{"formula": "Ta2O5", "sg": "Pmmn", "case": "(010) surface, ending in O over TaO, from the bulk band edges", "xc": "HSE", "surface ionization potential (IP) [eV]": 7.94}
{"formula": "Ca2GaRuO6", "sg": "P21/c", "case": "(10-1) surface, ending in half a plane of O over half a plane of O and O, from the bulk band edges", "xc": "r²SCAN", "surface ionization potential (IP) [eV]": 6.12}
{"formula": "Sr5Sb3F", "sg": "I4/mcm", "case": "(112) facet, outermost layer 2 Sr, subsurface Sr, from the bulk band edges", "xc": "r²SCAN+rVV10", "surface ionization potential (IP) [eV]": 2.54}
{"formula": "Ge6SnTe8", "sg": "R-3", "case": "2D sheet, 2L", "xc": "HSEsol", "surface ionization potential (IP) [eV]": 5.36}